DFT results

FeSbO3 [P2/c] by the learned potential PET-OMATPES, at its own relaxed structure and not DFT's → equilibrium volume predicted by a machine-learned interatomic potential 15.08 Å3/atom, formation energy ΔEf predicted by a machine-learned interatomic potential (MLIP) for its own relaxed structure -1.374 eV per atom, MLIP E_hull (MLIP-relaxed structure) 113 meV atom⁻¹